TPSSh predicts that Al₃GaTe₆ (aluminum gallium telluride) in P1, No. 1 (remark: doubtful: it includes the strain energy of another functional's geometry) has a mixing energy relative to Al₂Te₃ and Ga₂Te₃ in the Imm2 structure of 0.372 meV per atom.